Simulation summary

DFT-r2SCAN predicts that monoclinic AmSbO4 in P21/c, monoclinic has a total spin moment per formula unit of 0.00 μB.
PBE+U predicts that calcite-type chromium orthoborate (remark: other calculations of this phase find no net moment) has a total spin moment per formula unit of 3.0 μB.